Calculated properties

cubic perovskite potassium niobate, -1% strain applied along the [001] axis by r2SCAN (remark: doubtful: two programs disagree under PBEsol) -> k at 193 nm 0.299
monoclinic indium tantalate, biaxially strained by +2% in the (010) plane by r2SCAN (remark: doubtful: two programs disagree under PBEsol) -> k at 193 nm 1.472
rhombohedral Pt1 S3 Se3 Zr2 in R3, #146 by EV93 -> k at 193 nm 1.653, isotropically averaged refractive index n(λ → ∞) 3.381